| compound | space group | theory | density [g/cm³] | mean distance to the nearest neighbour [Å] | lattice constant a [Å] | lattice constant c [Å] | mean distance from the V site to its first shell of neighbours [Å] |
|---|---|---|---|---|---|---|---|
| V2HfN | P4/nmm | GGA-PBEsol | 9.773 | 2.190 | 3.150 | 10.08 | 2.543 |